* zinc-blende SiGe: SevenNet-l3i5 (machine-learned potential) volume of the conventional unit cell 174.9 Å³, number of atoms in the cell 8, volume per atom 21.87 Å³